Computed values

Compound  Symmetry  Method  Remark  Net moment [μB/formula unit]
orthorhombic W2SiO6  No. 70  r²SCAN  -  0.00
hexagonal MoHf2C3  No. 186  GGA-PBEsol  -  0.23
hexagonal CoPd  No. 187  OFR2  -  2.21
tetragonal LiFeCr2O8  No. 81  r²SCAN  -  0.00
rhombohedral NiSi(BO3)2  No. 148  HSE06  the magnetic order is undecided  2.0
monoclinic IrPt  No. 12  r²SCAN  -  0.00
CoPtPdNi  Cmmm  GGA-PBE  another spin order may be lower  3.20
rhombohedral CuIn4MnSe8  No. 160  r²SCAN  -  3.99